First-principles data

According to r²SCAN+rVV10 with HSE06 band edges, ordered Ba0.5Ca0.5Te2 (P4/nbm, #125) has a p-type Fermi-level pinning energy relative to the valence band maximum of -1.09 eV and an EC − EF at the n-type dopability limit of 0.44 eV. At the r²SCAN with HSE06 band edges level, TiCu2Se3 (C2/m, #12) shows a p-type Fermi-level pinning energy relative to the valence band maximum of -0.08 eV and an EC − EF at the n-type dopability limit of 0.28 eV. At the r²SCAN with HSE06 band edges level, NaKS (Pnma, #62) (remark: only lower bounds) shows a p-type Fermi-level pinning energy relative to the valence band maximum of -0.16 eV and an EC − EF at the n-type dopability limit of 0.02 eV. According to r²SCAN with HSE06 band edges, Ga2Cu2TeS3 (C2, #5) has a p-type Fermi-level pinning energy relative to the valence band maximum of -0.09 eV and an EC − EF at the n-type dopability limit of 0.61 eV.